DFT results

trigonal Cd5 S4 Se2 Sn1 (P-3m1) was studied in DFT-HSE06, where its conventional cell volume (Z = 1) equals 262.4 Å³.
orthorhombic O4 Pr4 S3 (Amm2) was studied in DFT-r2SCAN, where its unit-cell volume equals 430.1 Å³ and its number of formula units Z equals 2.
monoclinic Br1 Cl1 H1 K3 (P2<sub>1</sub>/m) was studied in r²SCAN+rVV10, where its cell volume equals 352.3 Å³ and its number of formula units Z equals 2.
Within DFT-r2SCAN, tetragonal Al2 Co2 Fe1 Ir1 Mn2 (P-4m2) is found to have a unit-cell volume (8 atoms) of 99.28 Å³.
Within DFT-PBEsol, trigonal C2 Ge1 Si1 (P3m1) is found to have a unit cell volume of 182.1 Å³ and a number of formula units Z of 4.
Within DFT-r2SCAN, orthorhombic Y-Au-Al compound Y<sub>3</sub>Au<sub>4</sub>Al<sub>2</sub> (Amm2) is found to have a volume of the unit cell (18 atoms) of 377.6 Å³.
monoclinic H3 Nb2 S6 Ta1 (Cm) was studied in SevenNet-0+D3(BJ) (machine-learned potential), where its volume of the unit cell equals 376.6 Å³, its number of atoms in the cell equals 24 and its volume per atom equals 15.69 Å³.
moissanite-6H (silicon carbide) was studied in non-SCC DFTB (tight binding), where its conventional cell volume (12 atoms) equals 126.5 Å³.
Within DFT-PBE, cubic Ti-Re compound TiRe (Pm-3m) is found to have a unit cell volume (2 atoms) of 30.30 Å³.
Mg3CuZn8 (R3m) was studied in DFT-r2SCAN, where its unit cell volume (hexagonal axes, 36 atoms) equals 551.9 Å³.
monoclinic strontium tin sulfide SrSnS<sub>3</sub> (C2/m) was studied in DFT-PBEsol, where its volume of the unit cell (20 atoms) equals 474.2 Å³ and its volume per atom equals 23.71 Å³.
Within r²SCAN+rVV10, ScAlO3 perovskite (Pnma) is found to have a unit-cell volume of 184.4 Å³, a number of formula units Z of 4 and a volume per atom of 9.220 Å³.
monoclinic I2 O1 Th1 (Cm) was studied in BEEF-vdW, where its conventional cell volume (Z = 2) equals 248.8 Å³ and its volume per atom equals 31.10 Å³.
Within DFT-HSE06, rhombohedral Co-Zn compound CoZn<sub>5</sub> (R32) is found to have a cell volume (hexagonal axes) of 239.6 Å³, a number of atoms in the cell of 18 and a volume per atom of 13.31 Å³.
orthorhombic HfO<sub>2</sub> (hafnium oxide) (Pmn2<sub>1</sub>) was studied in DFT-r2SCAN, where its conventional cell volume (Z = 2) equals 66.90 Å³.
Within r²SCAN+U, monoclinic titanium tungsten oxide Ti<sub>2</sub>WO<sub>6</sub> (P2<sub>1</sub>/c) is found to have a unit cell volume (Z = 4) of 391.7 Å³.
orthorhombic tantalum vanadium nitride TaVN<sub>2</sub> (Amm2) was studied in MACE-MPA-0 (machine-learned potential), where its volume of the conventional unit cell equals 237.8 Å³ and its number of atoms in the cell equals 24.
tetragonal ordered TiIn<sub>0.5</sub>Ga<sub>0.5</sub> (P4/mmm) was studied in vdW-DF2, where its unit-cell volume equals 74.67 Å³ and its number of atoms in the cell equals 4.
Within r²SCAN+rVV10, Ni3In2Bi5 (P-3m1) is found to have a unit cell volume of 1924 Å³ and a number of formula units Z of 8.
Within r²SCAN+D3, XeCl2 (Ibam) is found to have a conventional cell volume (Z = 4) of 477.7 Å³.
Within DFT-r2SCAN, Heusler LiRh<sub>2</sub>Si is found to have a unit-cell volume of 189.4 Å³ and a number of atoms in the cell of 16.
Within DFT-PBE, orthorhombic Ba-Au-Pb-Bi compound Ba<sub>4</sub>AuPbBi (I2<sub>1</sub>2<sub>1</sub>2<sub>1</sub>) is found to have a conventional cell volume (Z = 4) of 1194 Å³ and a volume per atom of 42.64 Å³.
rhombohedral cesium lanthanum indium iodide CsLaIn<sub>2</sub>I<sub>6</sub> (R3) was studied in DFT (LDA), where its volume of the unit cell (hexagonal axes, 30 atoms) equals 1364 Å³.
Within DFT-r2SCAN, ScAgTeSe (P2/m) is found to have a cell volume of 195.9 Å³, a number of atoms in the cell of 8 and a volume per atom of 24.48 Å³.
Within DFT-HSE06, cubic zinc tantalum nitride ZnTa<sub>2</sub>N<sub>4</sub> (Fd-3m) is found to have a cell volume of 665.3 Å³ and a number of formula units Z of 8.
orthorhombic I1 Sb1 Te2 (Pmma) was studied in PET-MAD-S 1.6 (machine-learned potential), where its cell volume (8 atoms) equals 301.4 Å³.
Within vdW-DF3-opt2, CuMo5 (Cmmm) is found to have a volume of the conventional unit cell of 180.9 Å³ and a number of atoms in the cell of 12.
zincblende gallium arsenide was studied in DFT-PBEsol, where its volume of the unit cell equals 181.2 Å³ and its number of atoms in the cell equals 8.
Within GFN1-xTB (tight binding), monoclinic silver lead iodide Ag<sub>2</sub>PbI<sub>4</sub> (C2/m) (remark: doubtful: it relaxed to a cell whose proportions differ from the given one's by over 8%) is found to have a conventional cell volume of 512.7 Å³ and a number of formula units Z of 2.
Within r²SCAN+SOC, tetragonal lanthanum ruthenium tin silicide La<sub>2</sub>Ru<sub>2</sub>SnSi (P4mm) is found to have a conventional cell volume of 140.0 Å³ and a number of formula units Z of 1.
tetragonal Y-Ga compound Y<sub>5</sub>Ga (P4/mmm) was studied in DFT-PBEsol, where its unit cell volume (6 atoms) equals 168.9 Å³.
Within DFT-r2SCAN, rhombohedral B1 Ho4 S3 (R-3m) is found to have a cell volume V (hexagonal axes) of 487.7 Å³ and a number of formula units Z of 3.